Computed values

SrSiF6 (space group R-3m) | r²SCAN+rVV10 | density ρ 4.17 g/cc | ΔE vs. competing phases -131 meV per atom | cohesive energy E_c 5.37 eV atom⁻¹
hexagonal AcH3 (space group P6_3/m, #176) | r²SCAN+rVV10 | density ρ 5.37 g/cc | ΔE vs. competing phases 144 meV per atom | cohesive energy E_c 3.27 eV atom⁻¹
trigonal CaAlSiH (space group P3m1, #156) | r²SCAN+rVV10 | density ρ 2.32 g/cc | ΔE vs. competing phases 5 meV per atom | cohesive energy E_c 3.76 eV atom⁻¹
tetragonal Mg2SiS4 (space group I-42m, #121) | r²SCAN | density ρ 2.08 g/cc | cohesive energy E_c 4.12 eV atom⁻¹
tetragonal SrRhSi (space group P4/nmm, #129) | r²SCAN | density ρ 4.89 g/cc | ΔE vs. competing phases -28 meV per atom | cohesive energy E_c 4.81 eV atom⁻¹ | D(E_F) 0.43 per eV per atom
monoclinic Hf3Mo3CN5 (space group P2/m, #10) | GGA-PBEsol | density ρ 11.64 g/cc | mean nearest-neighbour distance 2.142 Å | length of lattice vector a 5.386 Å | b 3.123 Å | unit cell dimension c 7.682 Å | lattice angle β of the conventional cell 91.04 °
cubic Ba2CdUO6 (space group Fm-3m, #225) | r²SCAN | density ρ 7.40 g/cc | ΔE vs. competing phases 20 meV per atom | cohesive energy E_c 5.72 eV atom⁻¹
BaPbW2O8 (space group P2) | r²SCAN | density ρ 7.31 g/cc | ΔE vs. competing phases 60 meV per atom | cohesive energy E_c 6.05 eV atom⁻¹
cubic NaLiO (space group P-43m, #215) | r²SCAN | density ρ 2.33 g/cc | ΔE vs. competing phases 98 meV per atom | cohesive energy E_c 3.40 eV atom⁻¹
K2C2O4 (space group Pbam) | r²SCAN | density ρ 2.43 g/cc | cohesive energy E_c 5.22 eV atom⁻¹
tetragonal Ba2CuNS (space group I4mm, #107) | r²SCAN+rVV10 | density ρ 4.93 g/cc | ΔE vs. competing phases 194 meV per atom | cohesive energy E_c 4.39 eV atom⁻¹
BeB2O4 (space group Iba2) | r²SCAN+rVV10 | density ρ 2.48 g/cc | cohesive energy E_c 6.67 eV atom⁻¹